Task: estimate the r2SCAN result for TaSiAs (P4/nmm).
Answer: unit cell volume 96.65 Å³ and number of formula units Z 2

Q: What does PBEsol give for FeCrH (Pmma)?
A: The unit cell volume (6 atoms) is 45.70 Å³.

Task: estimate the PBEsol result for ZnAu3 (P-6m2).
Answer: unit cell volume 65.21 Å³ and number of formula units Z 1

Q: What does PBEsol give for HgZn7Te8 (Pm)?
A: The unit cell volume is 459.5 Å³, the number of formula units Z is 1 and the volume per atom is 28.72 Å³.

Q: What does optB88-vdW give for InPd2Au3 (P-6m2)?
A: The unit cell volume is 108.0 Å³ and the number of atoms in the cell is 6.

Task: estimate the r2SCAN+D3(BJ) result for 3R-molybdenum(IV) selenide (R3m).
Answer: unit cell volume (hexagonal axes, Z = 3) 184.1 Å³

Task: estimate the HSE06 result for ReNb3AgY11O28 (P1).
Answer: unit cell volume 586.5 Å³ and number of formula units Z 1

Q: What does r2SCAN give for SnGaTi (P1)?
A: The unit cell volume (69 atoms) is 1463 Å³.

Q: What does r2SCAN give for Mo5W3N8 (P-6m2)?
A: The unit cell volume (16 atoms) is 161.4 Å³.

Task: estimate the r2SCAN result for Ti4FePd3 (P4/mmm).
Answer: unit cell volume (8 atoms) 118.1 Å³

Q: What does LAK give for CsCl-type LiPd (Pm-3m)?
A: The unit cell volume is 28.19 Å³, the number of atoms in the cell is 2 and the volume per atom is 14.10 Å³.

Q: What does PBEsol give for BiSc4Sb3S4 (I4mm)?
A: The unit cell volume (Z = 2) is 529.5 Å³.

Q: What does PBEsol give for Pd2PtFe2Mn (P4mm)?
A: The unit cell volume (6 atoms) is 81.16 Å³.

Task: estimate the Hartree-Fock result for In2Ga2AsSb3 (P3m1).
Answer: unit cell volume 252.5 Å³ and number of atoms in the cell 8

Task: estimate the PBE result for AuScGe (P6_3/mmc).
Answer: unit cell volume (6 atoms) 114.5 Å³ and volume per atom 19.09 Å³

Task: estimate the PBEsol result for W2CSi (Pmm2).
Answer: unit cell volume (4 atoms) 51.65 Å³